orthorhombic FePtNi$_2$ [Pmmm, #47]
functional: DFT (LDA)
unit cell volume: 46.40 Å³
number of formula units Z: 1

cubic CsAu [Pm$\bar{3}$m, #221]
functional: DFT-PBEsol
cell volume: 71.36 Å³
number of atoms in the cell: 2
volume per atom: 35.68 Å³

monoclinic Ni$_2$Cu$_3$ [C2/m, #12]
functional: SevenNet-l3i5 (machine-learned potential)
unit cell volume: 113.1 Å³
number of formula units Z: 2

cubic MgScCuSn [F$\bar{4}$3m, #216]
functional: DFT-PBEsol
unit cell volume: 299.9 Å³
number of formula units Z: 4

tetragonal La$_4$Y$_2$SnSiC$_2$ [I4/mmm, #139]
functional: DFT-r2SCAN
conventional cell volume: 525.0 Å³
number of formula units Z: 2
volume per atom: 26.25 Å³

rhombohedral Sn$_3$Ge$_3$As$_8$ [R$\bar{3}$m, #166]
functional: DFT-r2SCAN
unit-cell volume (hexagonal axes): 1031 Å³
number of formula units Z: 3

tetragonal Ag$_2$BiGaS$_4$ [I$\bar{4}$, #82]
functional: DFT-r2SCAN
unit cell volume (Z = 2): 395.8 Å³
volume per atom: 24.74 Å³

Ba2Fe2O5 [P4/mmm]
functional: r2SCAN+U
volume of the conventional unit cell (Z = 1): 129.1 Å³

InSnAs [F-43m]
functional: DFT (LDA)
volume of the conventional unit cell: 331.9 Å³
number of formula units Z: 4

orthorhombic Ag$_2$Si$_2$O$_5$ [Pbcn, #60]
functional: DFT-r2SCAN
volume of the unit cell: 505.4 Å³
number of atoms in the cell: 36

PtPd3 [P-6m2]
functional: MACE-MPA-0 (machine-learned potential)
unit cell volume (4 atoms): 62.46 Å³

cubic Y$_3$Mg$_3$N [Fd$\bar{3}$m, #227]
functional: DFT-r2SCAN
volume of the unit cell (112 atoms): 2517 Å³
volume per atom: 22.47 Å³

O3-NaCoO$_2$
functional: MACE-MPA-0 (machine-learned potential)
conventional cell volume (hexagonal axes, Z = 3): 120.2 Å³

orthorhombic LiLaAl [Imma, #74]
functional: DFT-r2SCAN
unit cell volume (Z = 4): 282.4 Å³
volume per atom: 23.53 Å³

fcc Co
functional: DFT-r2SCAN
cell volume (4 atoms): 43.32 Å³

tetragonal MnCuFe$_2$Pt$_2$Ni$_6$ [I4mm, #107]
functional: MACE-MPA-0 (machine-learned potential)
unit cell volume: 296.7 Å³
number of atoms in the cell: 24